Formula	Symmetry	Theory	ΔH_f [eV per atom]
NaAc₂InS₅	Cmc2₁	r2SCAN meta-GGA	-1.89
Ti₄Ag₃Au₅	Imm2	DFT (PBEsol)	-0.22
NaRhSi	P4/nmm	r2SCAN meta-GGA	-0.40
NiCu	R3̄m	r2SCAN meta-GGA	0.03